Calculated properties

Bi4 Ge1 Hg2 Si1 (I-4, #82)
functional: AM05
cell volume: 551.0 Å³
number of atoms in the cell: 16
volume per atom: 34.44 Å³

RbOs2O6 beta-pyrochlore
functional: DFT-r2SCAN
cell volume (72 atoms): 1037 Å³

hexagonal Mn5Si3 (P63/mcm)
functional: MACE-MPA-0 (a learned potential that was trained on PBE), at its own relaxed structure and not DFT's
cell volume: 188.2 Å³
number of formula units Z: 2

rock-salt titanium nitride (Fm-3m, #225)
functional: DFT-PBEsol
cell volume: 74.41 Å³
number of formula units Z: 4
volume per atom: 9.301 Å³